| Formula | Theory | Result |
|---|---|---|
| KTbS₂ (101̄4) on ZnGa₂O₄ (100) | r²SCAN+rVV10 | minimum atom–atom distance between film and substrate 2.15 Å |
| HfB₂ (0001) on MgCl₂ (0001) | r²SCAN+rVV10 | minimum atom–atom distance between film and substrate 3.31 Å; potential step due to the interface dipole 0.304 eV |